Q: What does r2SCAN meta-GGA give for interstitial K in amorphous Ga2O3 (mean over sites, Fermi level at the valence band's top, against bcc K) (remark: the same calculation in HSE06 failed its lab check; a learned potential made the glass)?
A: The defect formation energy (q = +1) is -2.78 eV.

Q: What does r2SCAN meta-GGA give for P on the O site (P_O) in a-Al25Hf12.5O62.5 (mean over sites, Fermi level at the valence band's top, against black P and O2 molecules) (remark: the same calculation in HSE06 failed its lab check; a learned potential made the glass)?
A: The defect formation energy (q = +1) is 4.69 eV, the defect formation energy (q = 0) is 7.18 eV and the defect formation energy (q = -1) is 9.39 eV.